DFT results

| Compound | Symmetry | System | Functional | Result |
|---|---|---|---|---|
| Mg3SSe2 | P3m1 | - | HSE | formation energy -1.5 eV/atom |
| BaSn3I8 | R-3m | 119Sn Mössbauer spectrum | r2SCAN+rVV10 | isomer shift against CaSnO3 or SnO2 (Sn) 4.06 mm/s; quadrupole splitting (Sn) -0.16 mm/s; field gradient Vzz (Sn) 1.88 ×10²¹ V/m²; field gradient's asymmetry (Sn) 0.38 |
| Hf2Co | I4/mcm | on the lattice of Ta2Co | SevenNet-0 (machine-learned potential) | bulk modulus 208 GPa |
| Tl2Ti2O7 | C2/m, #12 | - | r²SCAN | volume 15 Å³/atom |